Computed values

When vacancy-assisted diffusion of substitutional Na on Cd sites in zincblende CdTe (F-43m, no. 216) (-3 charge state) is calculated with DFT-HSE06 (remark: The guest and the vacancy have formal charges of one sign, so they may repel, and be kept together only by the definition; In r2SCAN a form with the empty site further from the guest, or the host further rearranged, lies up to 0.2 eV below the lowest compact form), the migration barrier in all three dimensions is 1.01 eV.
We ran r2SCAN on a learned potential's paths on S migration by the vacancy mechanism in TbAsS (Pnma) (path: the easiest) and found that its migration energy ΔEm is 1.55 eV.
When F hopping between interstitial positions in β-Ga2O3 (C2/m, no. 12) (-1 charge state) is calculated with DFT-r2SCAN, the Em along [0 1 0] is 0.54 eV, the (0 0 1) in-plane migration barrier (upper bound) is 1.39 eV and the three-dimensional diffusion barrier (upper limit) is 1.59 eV.
When Sr migration by the interstitial mechanism in Ruddlesden–Popper Sr3Ti2O7 (I4/mmm) (charge: 2, path: the easiest) is calculated with r2SCAN on a learned potential's paths, the migration energy ΔEm is 1.20 eV.